Computed values

At the HSE level, AgPaO3 (space group Pnma) shows a unit-cell volume (Z = 4) of 296.0 Å³.